DFT results

the study of a defect in HSE06 (with r²SCAN's lattice and size correction) gives Fe on In's site in InAl3N4 in Cm a donor level below the CBM (HSE06) of 3.18 eV, a HSE06 defect acceptor level above the VBM of 2.90 eV and a depth of the deepest CTL from the closest band edge (HSE06 hybrid functional) of 0.64 eV.